DFT results

We ran HISS on PuSi2 (plutonium disilicide) (P6/mmm, #191) (remark: not the ground state) and found that its unit cell volume (3 atoms) is 57.38 Å³. We ran r2SCAN on Sn2Th2Sc2O3 (I4/mmm, #139) and found that its conventional cell volume (18 atoms) is 352.6 Å³. We ran r²SCAN+rVV10 on Sc2CoRh3Sn2 (Fmmm) and found that its volume of the conventional unit cell (Z = 4) is 509.8 Å³ and its volume per atom is 15.93 Å³. When Zr2SnSe3S3 (P1, #1) is calculated with rVV10, the unit cell volume is 227.3 Å³, the number of atoms in the cell is 9 and the volume per atom is 25.26 Å³. When Pb2ZrTiO6 (PZT 50/50) (R3m, #160) is calculated with PW91, the unit cell volume (hexagonal axes) is 415.0 Å³ and the number of atoms in the cell is 30. We ran EAM (force field) on Mo15Ti (Pm-3m, #221) and found that its cell volume V is 251.4 Å³ and its number of formula units Z is 1. When WNbO4 (Cmmm, #65) is calculated with PBEsol, the unit cell volume (12 atoms) is 136.0 Å³ and the volume per atom is 11.33 Å³. We ran PBEsol on Hg3BeTeS3 (Amm2, #38) and found that its cell volume V (Z = 2) is 390.0 Å³ and its volume per atom is 24.38 Å³. We ran r²SCANh on Cd3PbSe4 (Cm, #8) and found that its unit-cell volume is 469.5 Å³ and its number of formula units Z is 2. We ran PET-OMat-S (machine-learned potential) on Ag2Cu3Rh (Amm2, #38) and found that its unit cell volume (Z = 2) is 170.8 Å³. We ran PET-OMAD-S (machine-learned potential) on PbSn2Se3 (P-3m1) and found that its volume of the conventional unit cell is 162.0 Å³ and its number of formula units Z is 1. When MnRuY2O6 (Fm-3m, #225) is calculated with LDA, the unit cell volume is 427.8 Å³ and the number of atoms in the cell is 40. When Mo2LiO4 (Imma, #74) is calculated with r²SCAN+U, the volume of the conventional unit cell is 333.2 Å³ and the number of formula units Z is 4. We ran TM on L12 Rh3V and found that its unit cell volume (4 atoms) is 53.81 Å³. When Hf4Te3SH4Br4 (R3m) is calculated with PET-OMat-S+D3(BJ) (machine-learned potential), the unit cell volume (hexagonal axes, Z = 3) is 937.3 Å³. We ran PBEsol on Zr3Si (Pm-3m, #221) and found that its conventional cell volume is 77.24 Å³ and its number of atoms in the cell is 4. When InGa2As2Sb (P3m1) is calculated with PET-MAD-S 1.6 (machine-learned potential), the unit cell volume is 159.9 Å³, the number of formula units Z is 1 and the volume per atom is 26.66 Å³. We ran PBEsol on Nb2SiAs (P6_3/mmc, #194) and found that its volume of the conventional unit cell (Z = 2) is 137.0 Å³ and its volume per atom is 17.13 Å³. When Sn2Si3 (C2/m, #12) is calculated with PET-OMat-S (machine-learned potential), the volume of the conventional unit cell is 517.0 Å³, the number of formula units Z is 4 and the volume per atom is 25.85 Å³. When InSbSiSe5 (P-1, #2) is calculated with r²SCAN+rVV10, the volume of the unit cell (Z = 2) is 442.9 Å³. When AuRh2 (P-3m1, #164) is calculated with LDA, the unit cell volume (3 atoms) is 43.52 Å³ and the volume per atom is 14.51 Å³. We ran HSE06 on Co7Mn (Fm-3m, #225) and found that its cell volume V is 384.0 Å³ and its number of formula units Z is 4. We ran r²SCAN+U, at 300 K with vibrations on manganese metasilicate clinopyroxene and found that its conventional cell volume (40 atoms) is 466.0 Å³. When SnZn2SiO6 (R3, #146) is calculated with PBE, the volume of the unit cell (hexagonal axes, 30 atoms) is 305.1 Å³. When AuSrAs (P6_3/mmc, #194) is calculated with r²SCAN+rVV10, the unit cell volume (Z = 2) is 145.9 Å³. We ran PET-OMat-S (machine-learned potential) on SnCaN2 (Pmmn, #59) and found that its conventional cell volume is 126.4 Å³ and its number of formula units Z is 2. When V3WCo4Ge4 (Pm) is calculated with r2SCAN, the cell volume is 152.5 Å³, the number of atoms in the cell is 12 and the volume per atom is 12.71 Å³. When Al2Rh3Nb (P4/mmm, #123) is calculated with r2SCAN, the volume of the conventional unit cell is 84.10 Å³ and the number of formula units Z is 1. When AgPdCaSi2 (I-4m2, #119) is calculated with r2SCAN, the unit cell volume is 181.1 Å³ and the number of atoms in the cell is 10. We ran PBEsol on Fe2CuAuO4 (P-6m2, #187) (remark: doubtful: it relaxed to a cell whose proportions differ from the given one's by over 8%) and found that its unit cell volume is 82.44 Å³ and its number of formula units Z is 1. When Cu3Ni8 (C2/m, #12) is calculated with MACE-MPA-0 (machine-learned potential), the volume of the unit cell (22 atoms) is 246.3 Å³. When NiPd (R-3m) is calculated with MACE-MPA-0 (machine-learned potential), the volume of the unit cell (hexagonal axes) is 80.31 Å³ and the number of formula units Z is 3.